DFT results

- Pd₃In₂Bi₂ (R-3m): r2SCAN+rVV10 states at the Fermi level per eV per atom of its element (Pd 4d) 0.23, states at the Fermi level per eV per atom of its element (In 5s) 0.069, states at the Fermi level per eV per atom of its element (In 5p) 0.27, states at the Fermi level per eV per atom of its element (Bi 6s) 0.045, states at the Fermi level per eV per atom of its element (Bi 6p) 0.58
- Zr₃Rh₄Si₄ (Immm): DFT (r2SCAN) states at the Fermi level per eV per atom of its element (Zr 4d) 0.68, states at the Fermi level per eV per atom of its element (Rh 4d) 0.50, states at the Fermi level per eV per atom of its element (Si 3p) 0.29